Computed values

r²SCAN predicts that rhombohedral Al4Os3Ru2Ti (space group R-3m) has a magnetic moment of 0.00 μB per formula unit.

r²SCAN gives orthorhombic FeMo3 (space group Cmmm) a total spin moment of 0.00 μB/formula unit.